formula  space group  method  result
MoI3  P63/mcm, no. 193  HSE06  maximum absolute site-projected moment within Mo spheres 2.31 Bohr magnetons
Ca3Fe2TiO8  P21, no. 4  HSE06  maximum absolute site-projected moment within Fe spheres 4.00 Bohr magnetons; maximum absolute site-projected moment within O spheres 0.18 Bohr magnetons
LaYCr2O8  I-4m2, no. 119  HSE06  maximum absolute site-projected moment within Cr spheres 0.80 Bohr magnetons
Rb3Mn2InCl9  P-3m1, no. 164  HSE06  maximum absolute site-projected moment within Mn spheres 4.41 Bohr magnetons; maximum absolute site-projected moment within In spheres 0.28 Bohr magnetons
TlFe2PdBr8  Cm, no. 8  HSE06  maximum absolute site-projected moment within Fe spheres 3.87 Bohr magnetons; maximum absolute site-projected moment within Pd spheres 1.09 Bohr magnetons; maximum absolute site-projected moment within Br spheres 0.15 Bohr magnetons